First-principles data

Calculations on the titanium iridium oxide TiIrO<sub>3</sub> [R3c] with r²SCAN yield a cell volume per atom of 10.8 A^3/atom.
Calculations on SrAg3S3 [R-3] with r²SCAN yield a cell volume per atom of 23.3 A^3/atom.
With LDA, we obtain for NbBS [R-3m] a cell volume per atom of 13.4 A^3/atom.
Calculations on the indium bismuth phosphide In<sub>4</sub>Bi<sub>3</sub>P [P-43m] with r²SCAN yield a cell volume per atom of 35.0 A^3/atom.